Computed values

With r2SCAN, we obtain for ScZr5Be2B10 (scandium zirconium beryllium boride) [P2/m] a cell volume V of 192.4 Å³ and a number of atoms in the cell of 18.

Calculations on IrPtSi2 (iridium platinum silicide) [Pmc21] with PET-MAD-S 1.6 (machine-learned potential) yield a unit-cell volume (8 atoms) of 117.3 Å³.

With TM, we obtain for the Sc-Au-Zn-Al compound ScAuZnAl [F-43m] a conventional cell volume of 266.0 Å³ and a number of atoms in the cell of 16.

With PBE, we obtain for BaCaRe2H18 [P-3m1] a unit cell volume of 204.5 Å³ and a number of atoms in the cell of 22.